monoclinic W3MoS4O4 [Pm], [100] axis strained uniaxially by -2%; r2SCAN+D3(BJ); energy relative to the unstrained cell: 6.276 meV/atom; uniaxial stress, positive in tension: -6.919 GPa